r²SCAN run on AgAu₃Hg₄S₄ in P1̄ finished: unit cell volume (12 atoms) = 297.4 Å³, volume per atom = 24.78 Å³
r²SCAN run on ScNi3Zn9 in C2/m finished: unit cell volume = 354.6 Å³, number of atoms in the cell = 26
r2SCAN+U run on TaMoO₄ in Cmmm finished: unit cell volume (Z = 2) = 143.9 Å³
rev-vdW-DF2 run on Mg₂Cu₃ZnO₆ in Pm finished: unit cell volume (12 atoms) = 120.2 Å³